Computed values

| formula | space group | theory | result |
|---|---|---|---|
| GeSi4C4Sn | P3m1 | SevenNet-0 (machine-learned potential) | unit-cell volume 134.1 Å³; number of formula units Z 1; volume per atom 13.41 Å³ |
| Au | I4/mmm | SevenNet-l3i5 (machine-learned potential) | volume of the unit cell (2 atoms) 36.91 Å³ |
| 2H-BaNiO3 | P63/mmc | r2SCAN+rVV10 | unit-cell volume (Z = 2) 130.0 Å³; volume per atom 13.00 Å³ |
| InZn2AgS4 | I-42m | HSE | unit cell volume 355.4 Å³; number of atoms in the cell 16; volume per atom 22.21 Å³ |
| Cu2GeTe3 | Imm2 | r²SCAN | unit cell volume 321.7 Å³; number of atoms in the cell 12; volume per atom 26.81 Å³ |
| InSb | P42/mnm | r²SCAN | cell volume 297.6 Å³; number of atoms in the cell 8 |
| ZrNiF6 | Fm-3m | GGA-PBE | cell volume V 526.2 Å³; number of atoms in the cell 32 |
| Ru | Fm-3m | GGA-PBE | conventional cell volume (4 atoms) 55.28 Å³; volume per atom 13.82 Å³ |